| Crystal | Space group | System | Theory | D(E) averaged from about 0.2 eV below to about 0.2 eV above EF [states/eV per atom] | E_strain [meV atom⁻¹] | σ_uniaxial (tensile > 0) [GPa] |
|---|---|---|---|---|---|---|
| RhAu8 | I4/mmm | +3% uniaxial strain along [001] | PBEsol | 0.463 | 1.616 | 1.590 |